First-principles data

compound; symmetry; functional; remark; result
ZrTiTa₁₂W₂; #202; EAM (force field); -; unit cell volume (64 atoms) 1191 Å³
BaLa12Sn2MoO24; P-1; r²SCAN; -; "conventional cell volume 699.2 Å³; number of atoms in the cell 40"
cristobalite-type GeO₂; #92; r²SCAN; -; "unit cell volume 176.2 Å³; number of atoms in the cell 12"
ZrN; #194; PBEsol; -; unit cell volume (Z = 2) 47.13 Å³
SrMoSe₄; #88; r²SCAN; -; "cell volume (24 atoms) 720.5 Å³; volume per atom 30.02 Å³"
ordered HgS₀.₇₅Te₀.₂₅; #6; PBEsol; doubtful; "volume of the conventional unit cell 219.8 Å³; number of atoms in the cell 8; volume per atom 27.48 Å³"
diamond-cubic Ge; #227; LAK; -; "cell volume 194.4 Å³; number of atoms in the cell 8"
α-K₂Hg₃Sn₂S₈; -; revPBE+D3; -; unit cell volume (60 atoms) 1598 Å³
Ag₂BiTeI₃; #6; r²SCAN+rVV10; -; unit cell volume (Z = 2) 487.3 Å³
SnSi6C7; R3m; PBEsol; -; "volume of the conventional unit cell (hexagonal axes) 465.5 Å³; number of formula units Z 3"
Cs₂CdGeS₄; #82; LDA; -; "unit cell volume 452.2 Å³; number of atoms in the cell 16"
VRh₂Ga; #225; rSCAN; -; cell volume (Z = 4) 219.6 Å³
ordered V₅Ge₁.₅Si₁.₅; #42; r²SCAN; -; unit-cell volume (64 atoms) 855.0 Å³
Sc₃ZnC; #221; r²SCAN; -; volume of the conventional unit cell (Z = 1) 90.70 Å³
hexagonal K₃Sb; -; PET-MAD-S 1.6 (machine-learned potential); -; "cell volume V (Z = 2) 346.0 Å³; volume per atom 43.25 Å³"
Sc₂YAlO₆; #148; r²SCAN; -; "unit-cell volume (hexagonal axes, 30 atoms) 352.8 Å³; volume per atom 11.76 Å³"
chalcopyrite CuGaTe₂; -; HSE06; -; "unit cell volume 442.3 Å³; number of atoms in the cell 16"
Ti₆NiBi₂; #189; PBEsol; -; "volume of the conventional unit cell 160.4 Å³; number of atoms in the cell 9"
Y6Ag5Tl; Cmmm; r²SCAN; -; "cell volume 586.1 Å³; number of atoms in the cell 24; volume per atom 24.42 Å³"
ZrTiNi₆; #65; r²SCAN; -; "cell volume V 194.9 Å³; number of formula units Z 2"
cubic perovskite CsPbI₃; -; PET-OMAD-S+D3(BJ) (machine-learned potential); -; "volume of the unit cell (5 atoms) 231.8 Å³; volume per atom 46.37 Å³"
Sc₆InS₄; #63; r²SCAN; -; unit cell volume (Z = 4) 856.2 Å³
WSb₂O₆; #14; r²SCAN+rVV10; -; unit cell volume (Z = 2) 247.1 Å³
Ba₆MgZnO₈; #155; r²SCAN; -; unit-cell volume (hexagonal axes, 48 atoms) 900.4 Å³